## YScSe$_{3}$ (yttrium scandium selenide) in #146
r2SCAN+rVV10 results
conventional cell volume (hexagonal axes): 797.1 Å³
number of formula units Z: 6

## ScIn$_{2}$AlN$_{4}$ (scandium indium aluminum nitride) in #38
DFT (r2SCAN) results
unit cell volume: 222.7 Å³
number of formula units Z: 2

## Y$_{4}$Co$_{4}$Si$_{3}$Ge in #107
DFT (PBEsol) results
cell volume V: 408.0 Å³
number of formula units Z: 2

## Sn$_{2}$Pb$_{2}$SSe$_{3}$ in #156
MACE-MPA-0 (machine-learned potential) results
volume of the conventional unit cell: 279.2 Å³
number of formula units Z: 1
volume per atom: 34.90 Å³

## La$_{2}$Bi intermetallic in #139
DFT (PBEsol) results
unit-cell volume (Z = 4): 392.1 Å³

## Sn$_{5}$Ge$_{3}$Si$_{2}$ in #8
GFN1-xTB (tight binding) results
conventional cell volume: 558.6 Å³
number of formula units Z: 2

## Hf$_{2}$TiSe$_{5}$S in #8
r2SCAN+D3(BJ) results
unit-cell volume (Z = 2): 428.2 Å³

## GaAlAsSb in R3m
DFT (r2SCAN) results
unit-cell volume (hexagonal axes): 622.7 Å³
number of formula units Z: 6

## Pb$_{3}$S$_{2}$Se in #71
MACE-MPA-0 (machine-learned potential) results
volume of the unit cell (Z = 2): 339.0 Å³

## K2GaF5 in C2/m
DFT (r2SCAN) results
cell volume V: 464.6 Å³
number of atoms in the cell: 32

## SmPd2Ge in Pnma
DFT (r2SCAN) results
unit-cell volume (16 atoms): 299.8 Å³
volume per atom: 18.74 Å³

## Hf$_{2}$NbRh$_{6}$Zn$_{3}$ intermetallic in #71
SOGGA11 results
unit cell volume (24 atoms): 369.8 Å³

## TiMn$_{4}$In intermetallic in #216
PET-OMat-S (machine-learned potential) results
unit cell volume: 318.6 Å³
number of atoms in the cell: 24

## Rb$_{6}$Ta$_{4}$S$_{25}$ (rubidium tantalum sulfide) in #15
r2SCAN+rVV10 results
unit cell volume: 3732 Å³
number of formula units Z: 4

## Li$_{2}$Hf$_{5}$(CN$_{2}$)$_{2}$N$_{6}$ in #164
DFT (r2SCAN) results
cell volume V (19 atoms): 220.4 Å³

## Cu$_{3}$TaTe$_{2}$S$_{2}$ in #35
HSEsol results
cell volume V (Z = 2): 371.4 Å³

## GeS$_{2}$ in #137
MACE-MPA-0+D3(BJ) (machine-learned potential) results
unit cell volume (6 atoms): 131.9 Å³
volume per atom: 21.98 Å³

## Y3NbO7 in Cmcm
r2SCAN+D3(BJ) results
unit cell volume (Z = 4): 568.6 Å³

## PbZrO$_{3}$ (lead zirconium oxide) in #99
DFT (r2SCAN) results
conventional cell volume: 72.86 Å³
number of formula units Z: 1
volume per atom: 14.57 Å³

## TiV$_{2}$Ga$_{3}$ intermetallic in #65
DFT (PBEsol) results
cell volume (12 atoms): 167.9 Å³
volume per atom: 13.99 Å³

## RbKHgTe (rubidium potassium mercury telluride) in #119
DFT (r2SCAN) results
unit cell volume (8 atoms): 303.6 Å³

## Hf$_{2}$TiMoSi$_{4}$ (hafnium titanium molybdenum silicide) in #47
DFT (r2SCAN) results
volume of the unit cell: 126.5 Å³
number of formula units Z: 1

## Co$_{11}$ZnO$_{16}$ (cobalt zinc oxide) in #115
PBE+U results
unit cell volume: 269.6 Å³
number of atoms in the cell: 28
volume per atom: 9.630 Å³

## rock salt BaS
DFT (PBE) results
conventional cell volume (Z = 4): 267.3 Å³